Computed values

Q: What does MS-PBEl give for HfSe (space group F-43m)?
A: The volume is 26.2 Å³/atom.

Q: What does DFT (PBEsol) give for La$_{2}$Lu$_{4}$CuAg (space group I4mm)?
A: The volume is 26.1 Å³/atom.

Task: estimate the r2SCAN meta-GGA result for InGa$_{2}$Al$_{3}$N$_{6}$ (space group Amm2).
Answer: volume 11.1 Å³/atom

Q: What does DFT (PBEsol) give for MgYPdGa (space group F-43m)?
A: The volume is 19.0 Å³/atom.

Q: What does r²SCAN+rVV10 give for FrGeCl3 (space group R3m)?
A: The volume is 31.5 Å³/atom.

Task: estimate the r2SCAN meta-GGA result for La$_{2}$Au$_{3}$Ga$_{5}$ (space group Ibam).
Answer: volume 20.6 Å³/atom

Task: estimate the r2SCAN meta-GGA result for monoclinic Li2ZnGeS2Se2 (space group C2).
Answer: volume 21.3 Å³/atom

Q: What does HSE06 hybrid DFT give for MnIr$_{2}$Al (space group P4/mmm)?
A: The volume is 13.8 Å³/atom.

Task: estimate the HSE06 hybrid DFT result for LaAg$_{3}$S$_{3}$ (space group R-3).
Answer: volume 23.1 Å³/atom

Task: estimate the HSE06 hybrid DFT result for Sr$_{2}$NiCu (space group Amm2).
Answer: volume 27.5 Å³/atom

Task: estimate the r2SCAN meta-GGA result for ordered Ge$_{0.125}$Si$_{0.875}$ (space group P-4m2).
Answer: volume 20.4 Å³/atom

Q: What does r2SCAN meta-GGA give for KBaSb (space group F-43m)?
A: The volume is 46.7 Å³/atom.

Q: What does r²SCAN+rVV10 give for Ba4Sb2Te (space group Cc)?
A: The volume is 40.7 Å³/atom.

Task: estimate the r2SCAN meta-GGA result for YRuIn$_{2}$ (space group Cmcm).
Answer: volume 21.8 Å³/atom

Q: What does r2SCAN meta-GGA give for Sr5Ge2N6 (space group C2/c)?
A: The volume is 17.5 Å³/atom.

Q: What does r2SCAN meta-GGA give for BePb$_{2}$Zn$_{2}$Te$_{5}$ (space group R3m)?
A: The volume is 33.1 Å³/atom.

Task: estimate the r2SCAN meta-GGA result for La6In2N (space group Fm-3m).
Answer: volume 30.4 Å³/atom

Task: estimate the r²SCAN+rVV10 result for Ag2HgSnTeSe3 (space group Cm).
Answer: volume 28.9 Å³/atom

Q: What does r2SCAN meta-GGA give for LaBiScO$_{2}$ (space group Cmcm)?
A: The volume is 20.6 Å³/atom.

Q: What does r2SCAN meta-GGA give for Rh$_{2}$Cm$_{2}$O$_{7}$ (space group Fd-3m)?
A: The volume is 12.4 Å³/atom.

Q: What does r²SCAN+rVV10 give for half-Heusler YbPdBi?
A: The volume is 24.6 Å³/atom.

Q: What does r2SCAN meta-GGA give for NaCr$_{5}$S$_{8}$ (space group Cm)?
A: The volume is 18.4 Å³/atom.

Q: What does r²SCAN+rVV10 give for BaPtCl$_{4}$ (space group I-4m2)?
A: The volume is 31.2 Å³/atom.

Task: estimate the r²SCAN+U result for CuMn$_{5}$(PO$_{4}$)$_{6}$ (space group P1).
Answer: volume 11.9 Å³/atom